DFT results

Task: estimate the r2SCAN + spin-orbit coupling result for MgP₂ (P2₁/c, monoclinic).
Answer: valence-band spin-splitting energy 0.00 meV, α (VB spin splitting) 0.00 eV Å, energy separation of the spin-split conduction bands 0.00 meV and conduction-band spin-splitting coefficient α 0.00 eV Å

Task: estimate the r2SCAN + spin-orbit coupling result for K₂OsO₂Br₄ (I4/mmm, tetragonal).
Answer: valence-band spin-splitting energy 0.00 meV, α (VB spin splitting) 0.00 eV Å, energy separation of the spin-split conduction bands 0.00 meV and conduction-band spin-splitting coefficient α 0.00 eV Å

Q: What does r²SCAN give for YIn₂Sn (P4/mmm, tetragonal)?
A: The electric field gradient V_zz at Y is 1.17 ×10²¹ V/m², the electric field gradient asymmetry η at the yttrium nucleus is 0.00, the electric field gradient V_zz at In is 8.99 ×10²¹ V/m², the electric field gradient asymmetry η at the indium nucleus is 0.47, the magnitude of the In quadrupole coupling constant is 168 MHz and the highest ν_NQR(In) is 27.5 MHz.

Task: estimate the HSE06 result for NiSi₀.₅Ge₀.₅(010)//Si₀.₅Ge₀.₅(001) interface, Sb on Ge/Si site (sheet concentration of 1.62×10¹⁴ atoms/cm²) (remark: an idealized interface; the same calculation in r2SCAN failed its lab check).
Answer: electron Schottky barrier height 0.50 eV and Schottky barrier height to p-type material, φ_Bp 0.42 eV

Q: What does r²SCAN give for Cs₂AgRhCl₆ (P-3m1, trigonal)?
A: The lowest q = 0 optical phonon frequency ν_opt (minus sign if imaginary) is 39.97 1/cm, the mean electronic dielectric constant ε_∞ is 3.141 and the zero-frequency electronic refractive index (directional average) is 1.772.

Q: What does r²SCAN give for Zn₄STe₃ (P3m1, trigonal)?
A: The m_e* is 0.17 m_e.

Q: What does r²SCAN give for CaScSe₂ (P4/nmm, tetragonal)?
A: The Sc 3d orbital occupancy per atom is 1.9, the DOS-weighted average of E − E_F over occupied Sc 3d states is -2.99 eV, the Se 4p orbital occupancy per atom is 5.1 and the DOS-weighted average of E − E_F over occupied Se 4p states is -4.64 eV.

Q: What does r²SCAN give for CdO (cadmium monoxide) (P6₃/mmc, hexagonal) (evaluated at temperature T = 300 K)?
A: The lattice thermal conductivity (k_L) is 15 W/mK, the k_L (no isotope scattering) is 16 W/mK, the κ_ph with boundary scattering for 100 nm grains is 8.3 W/mK, the lattice thermal diffusivity α_L is 6.5 mm²/s, the volumetric heat capacity at constant volume is 2.35 MJ/(m³ K) and the anharmonic linewidth/frequency (heat-capacity-weighted, %) is 3.2.

Task: estimate the PBEsol+DMFT at 600 K with a fixed double counting, paramagnetic result for Hf₄Mo₃Mn₅ (P-6m2, hexagonal) (double counting: fixed, kelvin: 600).
Answer: calculated paramagnetic-phase band gap from dynamical mean-field theory 0.0 eV, DMFT mass enhancement 2.70, Sommerfeld parameter γ per f.u. in dynamical mean-field theory (DMFT) 141.1 mJ/(mol K²), long-time local moment from DMFT 1.70 μ_B and equal-time local moment from DMFT 2.65 μ_B

Q: What does r²SCAN give for Co₂₃B₆ (Fm-3m, cubic)?
A: The Co 3d orbital occupancy per atom is 7.8, the DOS-weighted average of E − E_F over occupied Co 3d states is -2.72 eV, the B 2p orbital occupancy per atom is 2.9 and the DOS-weighted average of E − E_F over occupied B 2p states is -4.79 eV.

Q: What does r2SCAN+rVV10 give for C₁₈H₁₄N₂O₄S (P-1, triclinic)?
A: The E_above_hull is 212 meV per atom, the atomisation energy per atom is 5.22 eV/atom and the ρ_calc is 1.54 g/cm^3.

Q: What does r2SCAN+rVV10 give for C10H15Cl2N3Zn (P-1)?
A: The electron DOS effective mass is 6.1 m_e, the effective density of states in the conduction band at 300 K is 3.8e+20 per cm³, the CB1–CB2 separation is 0.15 eV, the hole effective mass is 5.2 m_e, the DOS effective mass m*_DOS (holes) is 6.6 m_e and the N_v at 300 K is 4.2e+20 per cm³.

Task: estimate the r²SCAN result for double perovskite La₂ZnPtO₆ (evaluated at temperature T = 600 K).
Answer: lattice thermal conductivity (k_L) 2.2 W/mK, k_L (no isotope scattering) 2.2 W/mK, κ_ph with boundary scattering for 100 nm grains 1.9 W/mK, lattice thermal diffusivity α_L 0.72 mm²/s, volumetric heat capacity at constant volume 3.10 MJ/(m³ K) and anharmonic linewidth/frequency (heat-capacity-weighted, %) 6.5

Task: estimate the r2SCAN + spin-orbit coupling result for electrons in Heusler Ru2TiSn (Fm-3m) (remark: The undoped crystal's own electrons and holes change the coefficient by 10 μV/K or more up to 10¹⁹ per cm³ at 300 K, up to 10²⁰ at 600 K and up to 10²¹ at 900 K, and the second set's often at heavier doping and lower temperature too. Those values, of which some even have their sign reversed, hang on the gap, and on giving electrons and holes the same relaxation time. HSE06 gives these bands a gap of 0.66 eV).
Answer: S (600 K, doping 1e+18 cm⁻³) 88 μV K⁻¹, S (600 K, doping 1e+19 cm⁻³) 69 μV K⁻¹, S (600 K, doping 1e+20 cm⁻³) -155 μV K⁻¹ and S (600 K, doping 1e+21 cm⁻³) -202 μV K⁻¹

Q: What does r²SCAN give for NbW₂C₃ (P-62m, hexagonal)?
A: The shear modulus μ is 223 GPa and the modulus of elasticity is 553 GPa.

Q: What does r2SCAN+rVV10 give for GaGe₂Bi (I-42d, tetragonal) (remark: without scattering by electrons; metallic, and in good metals electrons carry most of the heat; the lattice part leaves out scattering by electrons, so may be too high)?
A: The lattice thermal conductivity κ_a at 300 K from r2SCAN BTE calculations is 13.01 W/mK, the phonon thermal conductivity along b at 300 K from r²SCAN Boltzmann transport calculations is 13.01 W/mK, the κ_L,c(300 K) from DFT (r2SCAN) + phonon BTE is 11.21 W/mK, the isotropic average of the lattice thermal conductivity tensor at 300 K without isotopic disorder (phonon Boltzmann equation, r2SCAN meta-GGA) is 12.60 W/mK and the largest eigenvalue of κ_lat (r2SCAN, phonon BTE, T = 300 K) is 13.01 W/mK.

Q: What does r²SCAN give for YAg₃ (Pmmn, orthorhombic)?
A: The real part of the relative permittivity at 633 nm is -5.8 and the imaginary part of the dielectric function at 633 nm is 12.

Task: estimate the r2SCANh result for BaAg₂SnS₄ (I222, orthorhombic).
Answer: formation energy -0.96 eV/atom

Task: estimate the r²SCAN result for Co2Pd16Ge9 (Amm2).
Answer: K_0 159 GPa

Q: What does r2SCAN+rVV10 give for rhombohedral Ir₃Te₈?
A: The Ir 5d orbital occupancy per atom is 8.0, the DOS-weighted average of E − E_F over occupied Ir 5d states is -3.56 eV, the Te 5s orbital occupancy per atom is 1.9, the DOS-weighted average of E − E_F over occupied Te 5s states is -12.31 eV, the Te 5p orbital occupancy per atom is 4.0 and the DOS-weighted average of E − E_F over occupied Te 5p states is -4.25 eV.

Task: estimate the r²SCAN result for Sr2Cu3O4Cl2 (I4/mmm) (at 600 K).
Answer: force from third-order IFCs as % of that from second-order IFCs at classical thermal displacements 28, four-phonon share of heat-carrying phonon scattering in per cent 16 and wave-like tunneling share of κ_L in percent 18

Q: What does DD-RSH-CAM give for Vac(As) in In₃AlAs₄ (P-43m, cubic) (remark: further charges may be stable)?
A: The (3+/1+) transition level above the valence band is 0.12 eV, the (3+/1+) transition level below the conduction band is 1.02 eV, the (1+/1-) transition level above the valence band is 1.01 eV and the (1+/1-) transition level below the conduction band is 0.13 eV.

Q: What does r2SCAN+D4 give for Hf₃C₂ (P-3m1, trigonal)?
A: The ρ_calc is 12.56 g/cm^3, the energy above the convex hull of competing phases is 49 meV per atom and the density of states at the Fermi energy is 0.47 per eV per atom.

Q: What does BEEF-vdW give for TlGeTe₃ (P2₁/m, monoclinic)?
A: The calculated band gap is 0.00 eV.

Q: What does PET-OMat-S (machine-learned potential) give for BeCd4S2Se3 (Imm2)?
A: The Hill shear modulus is 19.33 GPa, the E_VRH is 51.64 GPa, the Poisson's ratio from the Hill-averaged bulk and shear moduli is 0.336, the longitudinal wave speed c_L in a polycrystal is 3.979 km s⁻¹, the polycrystalline transverse sound velocity is 1.978 km s⁻¹ and the Debye temperature (elastic) is 224.4 K.

Task: estimate the r²SCAN result for Hf6NbIn5 (Cmmm).
Answer: interband imaginary permittivity ε″ at 0.5 eV 82, interband imaginary permittivity ε″ at 0.75 eV 48, interband imaginary permittivity ε″ at 1 eV 37, interband imaginary permittivity ε″ at 1.25 eV 29, interband imaginary permittivity ε″ at 1.5 eV 24 and interband imaginary permittivity ε″ at 2 eV 21

Task: estimate the r2SCAN+rVV10 result for Cs2ZnSnTe4 (I-42m).
Answer: ρ_calc 5.31 g/cm^3, energy above the convex hull of competing phases -6 meV per atom and atomisation energy per atom 2.89 eV/atom

Q: What does r²SCAN give for Nd₃CuSiS₇ (P6₃, hexagonal) (evaluated at temperature T = 600 K)?
A: The phonon frequency below which 50% of the heat is carried for a grain size of 100 nm is 45 1/cm and the phonon frequency below which 90% of the heat is carried for a grain size of 100 nm is 116 1/cm.

Task: estimate the HSE06 result for Ag2InAlO4 (P-3m1).
Answer: calculated direct band gap 3.06 eV, calculated fundamental gap including spin–orbit effects 2.07 eV, ρ_calc 6.80 g/cm^3 and energy above the convex hull of competing phases 97 meV per atom

Q: What does GW (G0W0 from r2SCAN) give for BiInO₃ (bismuth indate) (Pnma, orthorhombic)?
A: The calculated band gap is 3.87 eV.

Task: estimate the PBEsol result for Ba₄Fe (Pm-3m, cubic) (remark: without LO-TO splitting).
Answer: top zone-centre optical mode 103 1/cm

Task: estimate the PBEsol result for Cs₂Hg₃Ti₂S₈ (P-1, triclinic) (remark: doubtful).
Answer: directionally averaged hole effective mass (harmonic mean) 2.087 m_e